Calculated properties

With r2SCAN+rVV10, we obtain for a BP(100) (F-43m)/BaHBr(001) (P4/nmm) junction a work of interfacial separation of 0.267 J/m2, a minimum interfacial distance of 3.49 Å and an interface dipole barrier of -0.404 eV.

With r2SCAN+rVV10, we obtain for a MoO2(100) (P4_2/mnm)/Ti3AlC2(0001) (P6_3/mmc) junction a work of interfacial separation of 4.32 J/m2, a minimum interfacial distance of 1.97 Å and a junction contact potential of 1.54 eV.

With r2SCAN+rVV10, we obtain for the Pt(001)/Ti-terminated Ti3AlC2(0001) interface (remark: this method failed its lab check) a work of separation (WoS) of 6.77 J/m2, an adhesion energy W_ad (capped at twice the metal's surface energy) of 5.00 J/m2 and an equilibrium wetting angle θ_eq of 0 °.

With r2SCAN+rVV10, we obtain for Fm-3m NiSi2(111) on P-3m1 Mg3Sb2(0001) (remark: this method failed a lab check: work of separation) a work of interfacial separation of 1.30 J/m2.